Calculated properties

Within r2SCAN meta-GGA, HfTaO4 (space group P4/nmm) is found to have a density of 11.21 g/cm³, a mean distance to the nearest neighbour of 2.163 Å, a lattice constant a of 3.552 Å, a lattice constant c of 9.945 Å and a mean distance from the Ta site to its 8 nearest neighbours of 2.158 Å.
Within r2SCAN+rVV10, amorphous 64.5HfO2–9.3Sc2O3–16.4ZrO2–9.8SiO2 (mol%) (remark: a learned potential made the glass) is found to have a density of 7.34 g/cm³.
Within r2SCAN meta-GGA, LiCaP (space group Pnma) is found to have a density of 2.27 g/cm³, an energy above competing phases of -80 meV/atom and a cohesive energy of 3.55 eV/atom.
chalcopyrite-type zinc silicon diphosphide was studied in r2SCAN meta-GGA, where its density equals 3.41 g/cm³, its energy above competing phases equals -156 meV/atom and its cohesive energy equals 3.63 eV/atom. In the lab, it shows a density of 3.35 g/cm³ (chalcopyrite, pycnometric).
Within r2SCAN meta-GGA, MgTaO (space group P21/m) is found to have a density of 9.90 g/cm³, an energy above competing phases of 83 meV/atom, a cohesive energy of 6.07 eV/atom and a states at Fermi level of 0.44 per eV per atom.
Ba2ZnTeO6 (space group R-3m) was studied in r2SCAN meta-GGA, where its density equals 6.63 g/cm³.
Within r2SCAN meta-GGA, Cr3AlB4 (space group Pmmm) is found to have a density of 5.38 g/cm³, an energy above competing phases of -4 meV/atom, a cohesive energy of 5.23 eV/atom and a states at Fermi level of 0.20 per eV per atom.
Within r2SCAN+rVV10, cubic lead(II) titanate (space group Pm-3m) is found to have a density of 8.33 g/cm³, an energy above competing phases of 19 meV/atom and a cohesive energy of 5.90 eV/atom. In the lab, PbTiO3 (P4mm) shows a density of 7.94 g/cm³.
NaHgTe (space group C2/m) was studied in DFT (PBEsol), where its density equals 6.168 g/cm³, its mean distance to the nearest neighbour equals 2.797 Å, its lattice constant a equals 7.987 Å, its lattice constant b equals 5.741 Å, its lattice constant c equals 8.256 Å and its β of the conventional cell equals 92.64 °.
a-As12Te50S38 was studied in r2SCAN+rVV10 (remark: a learned potential made the glass), where its density equals 4.54 g/cm³.
Within r2SCAN+rVV10, amorphous 25Ga2O3–45SnO2–30ZnO (mol%) (remark: a learned potential made the glass) is found to have a density of 5.922 g/cm³, a Young's modulus of 116.098 GPa, a mean coordination of the cations of 4.979, a mean bond length of 1.987 Å and a formation energy of -1.819 eV/atom.
Within r2SCAN+U, Ti4O3F9 (space group C2) is found to have a density of 3.13 g/cm³.
Within r2SCAN+U, CuNiO2 (space group C2/m) is found to have a density of 6.85 g/cm³, an energy above competing phases of 99 meV/atom and a states at Fermi level of 0.10 per eV per atom.
Within r2SCAN meta-GGA, ScCu2P2 (space group P-3m1) is found to have a density of 5.05 g/cm³, an energy above competing phases of -21 meV/atom, a cohesive energy of 4.49 eV/atom and a states at Fermi level of 0.40 per eV per atom.
Si2Se (space group Cmcm) was studied in r2SCAN meta-GGA, where its density equals 3.17 g/cm³, its energy above competing phases equals 58 meV/atom and its cohesive energy equals 4.16 eV/atom.
Within r2SCAN+rVV10, amorphous 38.2ZnO–34.4SnO2–14Al2O3–13.4Ga2O3 (mol%) (remark: a learned potential made the glass) is found to have a density of 5.429 g/cm³, a Young's modulus of 119.400 GPa, a mean coordination of the cations of 4.914, a mean bond length of 1.964 Å and a formation energy of -2.087 eV/atom.